First-principles data

trigonal intermetallic Rh2Al2Sn [P-3m1, No. 164] was studied in PET-OMat-S (machine-learned potential), where its unit-cell volume equals 85.89 Å³ and its number of atoms in the cell equals 5.
Within PBEsol, hexagonal BaSiTeO6 [P-6c2, No. 188] is found to have a unit-cell volume (Z = 2) of 249.3 Å³.